Simulation summary

When Mn5Ga6 (space group C2/m) is calculated with DFT (r2SCAN), the 1D u_rms(Mn) at 298 K is 0.085 Å and the 1D u_rms(Ga) at 298 K is 0.087 Å.
When BaCuCrTe3 (space group P21/m) is calculated with r2SCAN+rVV10, the 1D u_rms(Ba) at 298 K is 0.112 Å, the 1D u_rms(Cu) at 298 K is 0.129 Å, the 1D u_rms(Cr) at 298 K is 0.094 Å and the 1D u_rms(Te) at 298 K is 0.102 Å.
When GaAl4P5 (space group Imm2) is calculated with DFT (r2SCAN), the 1D u_rms(Ga) at 298 K is 0.084 Å, the 1D u_rms(Al) at 298 K is 0.084 Å and the 1D u_rms(P) at 298 K is 0.079 Å.
When LuBiO3 (space group R3c) is calculated with DFT (r2SCAN), the 1D u_rms(Lu) at 298 K is 0.076 Å, the 1D u_rms(Bi) at 298 K is 0.089 Å and the 1D u_rms(O) at 298 K is 0.098 Å.
We ran r2SCAN+rVV10 on Fe4TeSe3 (space group Amm2) and found that its 1D u_rms(Fe) at 298 K is 0.113 Å, its 1D u_rms(Te) at 298 K is 0.111 Å and its 1D u_rms(Se) at 298 K is 0.114 Å.
When YRu4Sn6 (space group I-42m) is calculated with DFT (r2SCAN), the 1D u_rms(Y) at 298 K is 0.116 Å, the 1D u_rms(Ru) at 298 K is 0.068 Å and the 1D u_rms(Sn) at 298 K is 0.081 Å.
When CdZnSe2 (space group I-42d) is calculated with r2SCAN+rVV10, the 1D u_rms(Cd) at 298 K is 0.133 Å, the 1D u_rms(Zn) at 298 K is 0.122 Å and the 1D u_rms(Se) at 298 K is 0.110 Å.
We ran DFT (r2SCAN) on SrTa4O11 (space group P6322) and found that its 1D u_rms(Sr) at 298 K is 0.075 Å, its 1D u_rms(Ta) at 298 K is 0.066 Å and its 1D u_rms(O) at 298 K is 0.084 Å.